Computed values

1. SnSiO4 in #88: rigid-ion Morse (force field) unit cell volume (24 atoms) 243.5 Å³
2. Nb2N in P63/mmc: HSE12s+SOC unit cell volume (Z = 2) 79.85 Å³